optPBE-vdW run on Au4InSn3 [Pmm2] finished: conventional cell volume (8 atoms) = 192.9 Å³